Simulation summary

LDA gives ZrCo2 (Fd-3m) a cell volume V (24 atoms) of 305.1 Å³.